Calculated properties

LiCu3 in Pm-3m
functional: SevenNet-0 (machine-learned potential)
unit cell volume (Z = 1): 47.51 Å³

AlGaAsSb in #9
functional: PBEsol
unit cell volume: 410.2 Å³
number of formula units Z: 4
volume per atom: 25.64 Å³

GdCuO2 in #166
functional: SevenNet-l3i5 (machine-learned potential)
unit cell volume (hexagonal axes, Z = 3): 196.3 Å³

WMoTe4 in P-6m2
functional: LDA
unit cell volume: 145.0 Å³
number of formula units Z: 1

NaRbKSb in #216
functional: PET-OMat-S+D3(BJ) (machine-learned potential)
unit cell volume (Z = 4): 592.0 Å³

TiGeO4 in #18
functional: PBEsol
unit cell volume (Z = 2): 116.3 Å³

SiO2 in #56
functional: r2SCAN
unit cell volume (24 atoms): 326.5 Å³

TiNiCuAl in #99
functional: PBE
unit cell volume (Z = 1): 53.59 Å³
volume per atom: 13.40 Å³

ordered W0.5Mo0.5O3 in #129
functional: MACE-MPA-0 (machine-learned potential)
unit cell volume: 232.9 Å³
number of atoms in the cell: 16
volume per atom: 14.56 Å³

InGa5AsP2Sb3 in #8
functional: SevenNet-l3i5 (machine-learned potential)
unit cell volume: 631.9 Å³
number of atoms in the cell: 24

Ba2LaGaS5 in Cmc21
functional: r²SCAN+rVV10
unit cell volume (36 atoms): 980.6 Å³

ordered Mg0.25Zn0.75S in #156
functional: r²SCAN+D3(BJ)
unit cell volume (8 atoms): 160.1 Å³
volume per atom: 20.01 Å³